When RbNaPtSe2 [Cmc21] is calculated with r2SCAN+rVV10, the cell volume V is 520.0 Å³ and the number of atoms in the cell is 20. We ran PBEsol on dimanganese nitride [Pnnm, no. 58] and found that its cell volume V (Z = 2) is 55.62 Å³.